Simulation summary

compound; symmetry; functional; remark; total magnetic moment per formula unit [μB]
Na4NiPd3F12; R3; r2SCAN+U; -; 0.00
Sr₃RuSb₃; C2/m; r²SCAN; -; 0.00
WTiCo₈Al₂; P3m1; LDA; another spin order may be lower; 1.90
KCuZnF₆; F4̄3m; r²SCAN; -; 0.00
FeB-type LaSi; Pnma; B3LYP; -; 0.00
NiNb₃S₆; P6₃22; r²SCAN; -; 0.00
Gd₁₅Cu₁₆VO₄₈; R3; HSE06; the magnetic order is undecided; 5.00
Fe₂AlGe; Fm3̄m; mBEEF; -; 0.00